First-principles data

formula, symmetry, system, theory, remark, result
SrPt2Sn2, P4/nmm, -, r²SCAN, -, volume 23.2 Å³/atom
Ta7WC4, Pm, "neutral Ta vacancy (site 3 of 7), 24-atom cell", HSE, -, density of states within about 0.4 eV of the Fermi level 0.271 states/eV per atom
barium mercury phosphide (Ba2HgP2), "I4/mmm, no. 139", -, SOGGA, without LO-TO splitting, highest zone-center phonon 341 cm-1
Ge3 La2 O2 Y4, "I4/mmm, no. 139", -, r²SCAN, -, plasma frequency 2.15 eV; rms Fermi velocity 2.97 ×10⁵ m/s; resistivity times mean free path 34.8 ×10⁻¹⁶ Ω m²; lowest plasma frequency 1.35 eV; highest plasma frequency 2.45 eV; resistivity times mean free path along best axis 28.1 ×10⁻¹⁶ Ω m²
rubidium cobalt sulfide (Rb2Co3S4), "Ibam, no. 72", -, r²SCAN, -, mean Bader charge (Rb) 0.82 e; mean Bader charge (Co) 0.85 e; mean Bader charge (S) -1.05 e
Ga3AlN4, I-42m, -, GGA-PBEsol, -, lowest optical phonon at the zone centre (negative if imaginary) 201.6 cm⁻¹; mean lattice thermal conductivity at 300 K 109.9 W/(m K); lattice thermal conductivity across the c axis at 300 K 111.1 W/(m K); lattice thermal conductivity along the c axis at 300 K 107.6 W/(m K); mean lattice thermal conductivity at 300 K with a single isotope of each element 119.9 W/(m K)
"amorphous silicon-arsenic-tellurium-sulfur (15 at.% Si, 5 at.% As, 50 at.% Te and 30 at.% S)", -, -, r2SCAN+rVV10, a learned potential made the glass; the alloy has partly unmixed; its conductivities tend to be high, Cahill-Pohl minimum thermal conductivity at 300 K 0.24 W/(m K); Cahill-Pohl minimum thermal conductivity at high temperature 0.25 W/(m K); longitudinal speed of sound 2.18 km/s; transverse speed of sound 1.18 km/s
Im-3m W(110) on Pnma Pt2Ge3(100), -, -, r2SCAN+rVV10, -, work of separation 4.03 J/m²; shortest distance across 2.49 Å; contact potential 0.261 eV
hafnium iron boride (HfFeB4), "Pbam, no. 55", -, r²SCAN, -, states at the Fermi level 0.25 per eV per atom
MgCdZn2Te4, P3m1, -, MVS, -, theoretical smallest direct gap 2.394 eV
Zr3Br2Cl4, P3m1, -, r2SCAN+D3(BJ), -, electron effective mass 0.70 m_e
MgPd2Sb, Fm-3m, -, PET-OMAD-S (machine-learned potential), -, shear modulus (Hill average) 27.53 GPa; Young's modulus (Hill average) 76.47 GPa; elastic constant C11 126.8 GPa; elastic constant C12 108.9 GPa; elastic constant C44 55.68 GPa; Poisson's ratio (Hill average) 0.389